{"compound": "R-3m RbPrSe2 (0001) covered by P-6m2 TaN (10-11)", "method": "r2SCAN+rVV10", "shortest interatomic distance across the interface [Å]": 3.75, "interface dipole Δ [eV]": 2.24}
{"compound": "I-42d MgGeP2 (001) covered by Pm-3n Nb3Te (100)", "method": "r2SCAN+rVV10", "shortest interatomic distance across the interface [Å]": 2.47, "interface dipole Δ [eV]": -0.599}
{"compound": "Cmcm NaAlF4 (010) covered by Fm-3m ThGe (100)", "method": "r2SCAN+rVV10", "shortest interatomic distance across the interface [Å]": 2.98, "interface dipole Δ [eV]": 1.21}
{"compound": "P42/mnm MgF2 (100) covered by P-62m TaN (11-20)", "method": "r2SCAN+rVV10", "shortest interatomic distance across the interface [Å]": 2.05}
{"compound": "I4/mmm Nd2O2Te (102) covered by Pm-3m TmMg (100)", "method": "r2SCAN+rVV10", "shortest interatomic distance across the interface [Å]": 2.12, "interface dipole Δ [eV]": 1.30}
{"compound": "Fm-3m NbN(100) on Cmcm CaPtO3(011)", "method": "r2SCAN+rVV10", "shortest interatomic distance across the interface [Å]": 2.01, "interface dipole Δ [eV]": -2.08}
{"compound": "F-43m ZnSe (100) covered by P-4m2 AlInAs2 (001) [zincblende (100)], fit 2", "method": "r2SCAN+rVV10", "shortest interatomic distance across the interface [Å]": 2.39}
{"compound": "Fd-3m Ge (100) covered by Im-3m Ta (110), fit 3", "method": "r2SCAN+rVV10", "shortest interatomic distance across the interface [Å]": 2.59, "interface dipole Δ [eV]": 0.508}
{"compound": "F-43m AlP(100) on I-4 Cu2ZnSnS4(100)", "method": "r2SCAN+rVV10", "shortest interatomic distance across the interface [Å]": 2.23}
{"compound": "Fm-3m ThP(100) on F-43m HfPdSn(100)", "method": "r2SCAN+rVV10", "shortest interatomic distance across the interface [Å]": 2.40, "interface dipole Δ [eV]": -1.18}
{"compound": "Pnma GeS (100) covered by P42/mnm RuO2 (101)", "method": "r2SCAN+rVV10", "shortest interatomic distance across the interface [Å]": 1.84, "interface dipole Δ [eV]": 1.30}
{"compound": "Fdd2 Au2O3 (010) covered by Fm-3m Ag (111)", "method": "r2SCAN+rVV10", "shortest interatomic distance across the interface [Å]": 2.24, "interface dipole Δ [eV]": -2.04}
{"compound": "I4/mcm W5Si3(110) on Fm-3m BaF2(110)", "method": "r2SCAN+rVV10", "shortest interatomic distance across the interface [Å]": 2.02, "interface dipole Δ [eV]": 2.36}
{"compound": "R-3m SnSb2Te4 (0001) covered by Pnma NiSi (111)", "method": "r2SCAN+rVV10", "shortest interatomic distance across the interface [Å]": 2.41, "interface dipole Δ [eV]": -0.00419}
{"compound": "P4/nmm SnO (001) covered by Cmce Ga (001)", "method": "r2SCAN+rVV10", "shortest interatomic distance across the interface [Å]": 2.84, "interface dipole Δ [eV]": 0.35}
{"compound": "P3221 SiO2 (01-11) covered by Fddd TiSi2 (111)", "method": "r2SCAN+rVV10", "shortest interatomic distance across the interface [Å]": 1.64}